DFT results

Q: What does r²SCAN+U give for Sr2MnRhO6 in I4/m?
A: The relative change in magnetic moment per unit volumetric strain, (dM/M)/(dV/V) is 1.18 and the bulk modulus B is 171 GPa.